Computed values

Ge2Bi4Se3Te5 (space group No. 160) by rev-vdW-DF2 → unit-cell volume (hexagonal axes) 1235 Å³, number of formula units Z 3
Ba2RhH6 (space group No. 225) by r2SCAN → unit-cell volume (36 atoms) 520.6 Å³, volume per atom 14.46 Å³
Sc6Zn5Si (space group No. 65) by PBEsol → unit-cell volume (Z = 2) 426.1 Å³
YbWF6 (space group Fm-3m) by OFR2 → unit-cell volume 565.4 Å³, number of formula units Z 4
LaBiFeAlO6 (space group No. 146) by r2SCAN (remark: not the ground state) → unit-cell volume (hexagonal axes) 347.9 Å³, number of formula units Z 3, volume per atom 11.60 Å³
rocksalt CdTe (space group No. 225) by PBEsol → unit-cell volume 214.4 Å³, number of formula units Z 4
Mg5Se2Te3 (space group No. 119) by HSE06 → unit-cell volume 612.0 Å³, number of atoms in the cell 20
ScAu2Ga (space group Fm-3m) by r2SCAN → unit-cell volume 283.0 Å³, number of atoms in the cell 16, volume per atom 17.69 Å³
EuMgSc2O5 (space group No. 63) by PBE → unit-cell volume 434.5 Å³, number of formula units Z 4
Cd7InP16 (space group No. 1) by r²SCANh → unit-cell volume 1123 Å³, number of atoms in the cell 48
LaPtIn3 (space group I4mm) by MACE-MPA-0 (machine-learned potential) → unit-cell volume 252.2 Å³, number of atoms in the cell 10, volume per atom 25.22 Å³
TiMo2O7F2 (space group No. 15) by HSE06+D3 → unit-cell volume 615.4 Å³, number of formula units Z 4
SrGeN2 (space group No. 122) by r2SCAN → unit-cell volume (Z = 4) 229.2 Å³, volume per atom 14.33 Å³
TaFeRh2 (space group No. 123) by r2SCAN (remark: doubtful) → unit-cell volume (Z = 1) 57.01 Å³
CoNi3Cu4 (space group No. 160) by EAM (force field) → unit-cell volume (hexagonal axes) 272.8 Å³, number of atoms in the cell 24
Mg2Rh (space group No. 12) by HSE06 → unit-cell volume 102.3 Å³, number of formula units Z 2, volume per atom 17.05 Å³